Computed values

compound; symmetry; functional; result
Ba2Ge3Si; P-6m2; r²SCAN+SOC; "volume of the conventional unit cell 165.9 Å³; number of formula units Z 1"
Si; Ia-3; optPBE-vdW; "unit cell volume 300.6 Å³; number of atoms in the cell 16"
ZrNbWO6(AsO4); P2; r²SCAN+rVV10; "conventional cell volume 185.9 Å³; number of atoms in the cell 14"
Hg2TeSe; P3m1; Stillinger-Weber (force field); unit cell volume (4 atoms) 123.3 Å³
Pb2SSe; Imma; DFT (PBEsol); "unit cell volume 866.4 Å³; number of atoms in the cell 32"
Si13C; Imm2; DFT (r2SCAN); "unit cell volume (28 atoms) 517.9 Å³; volume per atom 18.50 Å³"
YBO2Se; Cmc21; DFT (r2SCAN); "volume of the conventional unit cell 388.4 Å³; number of formula units Z 4; volume per atom 19.42 Å³"
lithium calcium phosphate; P63; DFT (r2SCAN); "unit cell volume 485.5 Å³; number of atoms in the cell 42"
InGaTe2; R3m; DFT (r2SCAN); volume of the unit cell (hexagonal axes, 24 atoms) 830.9 Å³
Sr2ZrSnO6; Pmm2; SevenNet-l3i5 (machine-learned potential); cell volume V (10 atoms) 143.4 Å³
AuMnS2; P2/c; DFT (PBEsol); "unit cell volume 130.7 Å³; number of formula units Z 2"
Ir4Pd2InGa5; I4/mmm; PET-OMAD-S (machine-learned potential); "unit-cell volume 347.9 Å³; number of formula units Z 2"